Computed values

- TlPO3 in #114: HSE06 with spin-orbit coupling where it matters, at 300 K m*_DOS,e (HSE06) 1.39 m_0